First-principles data

According to harmonic phonons (r²SCAN+U, with PBEsol+U's Born charges), ULi3F6 [P21/m, no. 11] has a vibrational entropy at 298 K by r2SCAN+U of 224 J/(mol K), a harmonic heat capacity at 298 K by r2SCAN+U of 208 J/(mol K), a lowest phonon among the waves that double the cell (negative if imaginary) by r2SCAN+U of 26 cm⁻¹, a ratio of the lowest phonon gap's upper edge to its lower (1 if there is no gap) by r2SCAN+U of 1, a highest phonon at Γ without the LO shift by r2SCAN+U of 605 cm⁻¹ and a most imaginary phonon (negative, or 0 if there is none) by r2SCAN+U of 0 cm⁻¹.

According to harmonic phonons (r²SCAN+U, with PBEsol+U's Born charges), Ni9ZnO10 [P-1, no. 2] has a vibrational entropy at 298 K by r2SCAN+U of 380 J/(mol K), a harmonic heat capacity at 298 K by r2SCAN+U of 404 J/(mol K), a lowest phonon among the waves that double the cell (negative if imaginary) by r2SCAN+U of 95 cm⁻¹, a ratio of the lowest phonon gap's upper edge to its lower (1 if there is no gap) by r2SCAN+U of 1, a highest phonon at Γ without the LO shift by r2SCAN+U of 547 cm⁻¹ and a most imaginary phonon (negative, or 0 if there is none) by r2SCAN+U of 0 cm⁻¹.